Simulation summary

According to r²SCAN shifted to the HSE06 gap, NaGaOS [Pmc21] has a n<sub>∞</sub> of 1.89, an electronic dielectric constant of 3.57, a refractive index at a wavelength of 589 nm of 1.94, a Δn(λ → ∞) of 0.180, a birefringence (λ = 589 nm) of 0.209 and a ν<sub>d</sub> of 25.